Computed values

compound; symmetry; theory; electron-phonon coupling λ
LuSnZn; No. 194; linear response in r2SCAN; 0.134
Ta₂Te; No. 129; linear response in r2SCAN; 1.28